Pt2Pd3 (space group I4/mmm, no. 139) was studied in r2SCAN meta-GGA (remark: metallic, and in good metals electrons carry most of the heat), where its B/G ratio equals 3.34, its P-wave velocity V_P equals 4.39 km s⁻¹, its transverse sound velocity equals 2.03 km s⁻¹, its average sound speed v_avg equals 2.29 km s⁻¹, its θ_D equals 276 K and its minimum lattice contribution to the thermal conductivity equals 0.77 W m⁻¹ K⁻¹.

Within r2SCAN meta-GGA, Sc3Au2Ga (space group P4/mmm) (remark: metallic, and in good metals electrons carry most of the heat) is found to have a B/G ratio of 2.53, a P-wave velocity V_P of 4.28 km s⁻¹, a transverse sound velocity of 2.18 km s⁻¹, an average sound speed v_avg of 2.44 km s⁻¹, a θ_D of 271 K and a minimum lattice contribution to the thermal conductivity of 0.67 W m⁻¹ K⁻¹.

Within r²SCAN+rVV10, Au3Na2RbAs2 (space group R-3m, no. 166) is found to have a B/G ratio of 2.15, a P-wave velocity V_P of 2.79 km s⁻¹, a transverse sound velocity of 1.49 km s⁻¹, an average sound speed v_avg of 1.67 km s⁻¹, a θ_D of 172 K and a minimum lattice contribution to the thermal conductivity of 0.39 W m⁻¹ K⁻¹.

Ag2Cu (space group I4/mmm, no. 139) was studied in r2SCAN meta-GGA (remark: metallic, and in good metals electrons carry most of the heat), where its B/G ratio equals 3.76, its P-wave velocity V_P equals 3.94 km s⁻¹, its transverse sound velocity equals 1.75 km s⁻¹, its average sound speed v_avg equals 1.97 km s⁻¹, its θ_D equals 236 K and its minimum lattice contribution to the thermal conductivity equals 0.67 W m⁻¹ K⁻¹.